According to r²SCAN, with a core hole, ThNi2 (space group P6/mmm) (element: Ni) has a site-averaged nickel 2p3/2 XPS binding energy calculated with a core hole of 852.37 eV and a ΔE_B of Ni 2p3/2 (max − min over sites) of 0.00 eV.